Computed values

At the r2SCAN+rVV10 level, a-Si–Se (22 at.% Si and 78 at.% Se) (remark: a learned potential made the glass) shows a vibrational entropy at 300 K of 4.59 k_B per atom and a zero-point energy of 34.7 meV/atom.
At the r2SCAN+rVV10 level, a-SiCN (atomic ratio Si:C:N = 64:10:26, 2.445 g/cm3) (remark: a learned potential made the glass) shows a vibrational entropy at 300 K of 1.73 k_B per atom and a zero-point energy of 86.5 meV/atom.
At the r2SCAN+rVV10 level, amorphous La44Ta25Si21Hf10 oxide (remark: a learned potential made the glass) shows a vibrational entropy at 300 K of 2.59 k_B per atom and a zero-point energy of 69.9 meV/atom.
At the r2SCAN level, Fe–Ni–Ta metallic glass (57 at.% Fe, 27 at.% Ni and 16 at.% Ta) (remark: a learned potential made the glass; some cells are partly ordered) shows a vibrational entropy at 300 K of 3.81 k_B per atom and a zero-point energy of 34.1 meV/atom.
At the r2SCAN+rVV10 level, a-SiBaPbTeOx (Si:Ba:Pb:Te = 38:28:22:12) (remark: a learned potential made the glass) shows a vibrational entropy at 300 K of 2.92 k_B per atom and a zero-point energy of 71.1 meV/atom.
According to r2SCAN+rVV10, amorphous tantalum niobium oxide (Nb/(Ta+Nb) = 0.45) (remark: a learned potential made the glass; the cells have voids) has a vibrational entropy at 300 K of 2.43 k_B per atom and a zero-point energy of 71.5 meV/atom.
According to r2SCAN+rVV10, a-TaBiLaZrOx (Ta:Bi:La:Zr = 66:14:12:8) (remark: a learned potential made the glass) has a vibrational entropy at 300 K of 2.63 k_B per atom and a zero-point energy of 67.0 meV/atom.
At the r2SCAN+rVV10 level, a-TaLuAlOx (Ta:Lu:Al = 54:35:11) (remark: a learned potential made the glass) shows a vibrational entropy at 300 K of 2.48 k_B per atom and a zero-point energy of 70.0 meV/atom.
At the r2SCAN+rVV10 level, a-SiNaOx (Si:Na = 65:35) (remark: a learned potential made the glass) shows a vibrational entropy at 300 K of 2.09 k_B per atom and a zero-point energy of 91.4 meV/atom.
At the r2SCAN+rVV10 level, amorphous La66Si19Zr15 oxide (remark: a learned potential made the glass) shows a vibrational entropy at 300 K of 2.74 k_B per atom and a zero-point energy of 63.1 meV/atom.
At the r2SCAN+rVV10 level, a-Si0.597N0.403:H (28 at.% H, 2.331 g/cm3) (remark: a learned potential made the glass) shows a vibrational entropy at 300 K of 1.34 k_B per atom and a zero-point energy of 135 meV/atom.
According to r2SCAN+rVV10, a-Sb–Te–Se (53 at.% Sb, 26 at.% Te and 21 at.% Se) (remark: a learned potential made the glass) has a vibrational entropy at 300 K of 5.82 k_B per atom and a zero-point energy of 18.6 meV/atom.
At the r2SCAN+rVV10 level, a-Si–S (42 at.% Si and 58 at.% S) (remark: a learned potential made the glass) shows a vibrational entropy at 300 K of 2.98 k_B per atom and a zero-point energy of 55.9 meV/atom.
At the r2SCAN+rVV10 level, a-GaSiWOx (Ga:Si:W = 51:30:19) (remark: a learned potential made the glass) shows a vibrational entropy at 300 K of 2.24 k_B per atom and a zero-point energy of 82.6 meV/atom.
According to r2SCAN, W–Zr–B metallic glass (51 at.% W, 13 at.% Zr and 36 at.% B) (remark: a learned potential made the glass) has a vibrational entropy at 300 K of 3.13 k_B per atom and a zero-point energy of 54.6 meV/atom.
At the r2SCAN+rVV10 level, a-ZrTaAlSiOx (Zr:Ta:Al:Si = 48:29:18:5) (remark: a learned potential made the glass) shows a vibrational entropy at 300 K of 2.19 k_B per atom and a zero-point energy of 74.7 meV/atom.
According to r2SCAN+rVV10, a-HfLuLaOx (Hf:Lu:La = 50:28:22) (remark: a learned potential made the glass) has a vibrational entropy at 300 K of 2.74 k_B per atom and a zero-point energy of 60.5 meV/atom.
At the r2SCAN+rVV10 level, amorphous Ge25Sb16Se59 (remark: a learned potential made the glass) shows a vibrational entropy at 300 K of 5.03 k_B per atom and a zero-point energy of 25.5 meV/atom.
According to r2SCAN+rVV10, a-Si–Sb–Te (25 at.% Si, 7 at.% Sb and 68 at.% Te) (remark: a learned potential made the glass) has a vibrational entropy at 300 K of 5.23 k_B per atom and a zero-point energy of 27.4 meV/atom.
At the r2SCAN+rVV10 level, a-AlHfZrOx (Al:Hf:Zr = 54:32:14) (remark: a learned potential made the glass) shows a vibrational entropy at 300 K of 1.98 k_B per atom and a zero-point energy of 79.3 meV/atom.
According to r2SCAN+rVV10, a-As–Sb–Te–Se (10 at.% As, 24 at.% Sb, 58 at.% Te and 8 at.% Se) (remark: a learned potential made the glass) has a vibrational entropy at 300 K of 5.94 k_B per atom and a zero-point energy of 18.1 meV/atom.
According to r2SCAN, Fe–W–B metallic glass (71 at.% Fe, 5 at.% W and 24 at.% B) (remark: a learned potential made the glass) has a vibrational entropy at 300 K of 2.87 k_B per atom and a zero-point energy of 51.9 meV/atom.
According to r2SCAN+rVV10, a-TaZrOx (Ta:Zr = 72:28) (remark: a learned potential made the glass) has a vibrational entropy at 300 K of 2.42 k_B per atom and a zero-point energy of 70.8 meV/atom.
According to r2SCAN+rVV10, amorphous B74H18N8 at 2.446 g/cm³ (remark: a learned potential made the glass; the glass is under strong stress) has a vibrational entropy at 300 K of 0.692 k_B per atom and a zero-point energy of 163 meV/atom.